| compound | symmetry | functional | result |
|---|---|---|---|
| Rh2NbAl | Fm-3m | PBE | conventional cell volume 242.7 Å³; number of atoms in the cell 16 |
| LaW4O12 | Im-3m, no. 229 | PBEsol | conventional cell volume 456.3 Å³; number of formula units Z 2 |
| GaScO3 | R-3, no. 148 | PET-MAD-S 1.6 (machine-learned potential) | conventional cell volume (hexagonal axes, 30 atoms) 319.8 Å³ |
| CsSrSiO3(OH) | P2_1, no. 4 | r2SCANh | conventional cell volume (16 atoms) 260.6 Å³; volume per atom 16.29 Å³ |
| Hf2Zr6C7 | Fm-3m, no. 225 | r²SCAN | conventional cell volume 825.6 Å³; number of atoms in the cell 60 |
| SrSiP2 | I-42d, no. 122 | PBE | conventional cell volume (Z = 4) 371.8 Å³ |
| ScCo2Cd | C2/m, no. 12 | PET-OMat-S (machine-learned potential) | conventional cell volume (Z = 2) 119.6 Å³ |
| Ti5Mg2 | C2/m | EAM (force field) | conventional cell volume (Z = 2) 267.8 Å³ |
| Pd2PtCd2O8 | C2/m | MACE-MPA-0 (machine-learned potential) | conventional cell volume (Z = 2) 344.8 Å³; volume per atom 13.26 Å³ |
| ordered Cs0.75Rb0.25Cl | Pm-3m, no. 221 | PBEsol | conventional cell volume 318.4 Å³; number of atoms in the cell 8 |
| FeCo4Al3 | P4/mmm, no. 123 | r²SCAN | conventional cell volume (Z = 1) 91.13 Å³ |
| PbSn4Se5 | R-3m, no. 166 | r²SCAN | conventional cell volume (hexagonal axes) 830.6 Å³; number of formula units Z 3; volume per atom 27.69 Å³ |